DFT results

| Compound | Symmetry | Theory | Result |
|---|---|---|---|
| TiMn2Te6 | C2/m | rev-vdW-DF2 | unit cell volume 466.2 Å³; number of atoms in the cell 18 |
| Y3ScAl4O12 | Pm | SevenNet-0 (machine-learned potential) | cell volume 205.5 Å³; number of atoms in the cell 20; volume per atom 10.28 Å³ |